{"compound": "orthorhombic Fe-Co compound Fe3Co", "space_group": "Imma, orthorhombic", "method": "r2SCAN + spin-orbit coupling", "magnetocrystalline anisotropy energy [meV per magnetic atom]": 0.014, "magnetic hardness parameter": 0.20, "μ₀M_spin [T]": 2.49, "measured": "Fe3Co (phase not stated): saturation magnetisation 2.504 T (298 K)"}
{"compound": "hexagonal Hf-Zr-Fe compound Hf2Zr6Fe", "space_group": "P-62m, hexagonal", "method": "r2SCAN + spin-orbit coupling", "magnetocrystalline anisotropy energy [meV per magnetic atom]": -0.11}